compound  symmetry  functional  result
BaSb₂Se₄  P2₁/c, #14  r2SCAN+rVV10  conventional cell volume (56 atoms) 1655 Å³
HfSn₂Se₆  C2/m, #12  rVV10  conventional cell volume (18 atoms) 482.7 Å³; volume per atom 26.82 Å³
W2Cu5Pt7Ni2  I-42m  PET-OMat-S (machine-learned potential)  conventional cell volume (32 atoms) 447.5 Å³
bismuthyl fluoride  R3̄m, #166  N12  conventional cell volume (hexagonal axes) 274.8 Å³; number of formula units Z 6; volume per atom 15.27 Å³
ordered Hf₀.₂₅Ti₀.₇₅O₂  Immm, #71  r2SCAN+D3(BJ)  conventional cell volume (24 atoms) 260.5 Å³
WFe₂CoP₂  Pmn2₁, #31  revTPSS  conventional cell volume 133.9 Å³; number of atoms in the cell 12
BaCu₂  P3̄m1, #164  r²SCAN  conventional cell volume 192.4 Å³; number of formula units Z 2; volume per atom 32.07 Å³
MoW₃Cr₉  R3m, #160  HSE  conventional cell volume (hexagonal axes) 493.8 Å³; number of atoms in the cell 39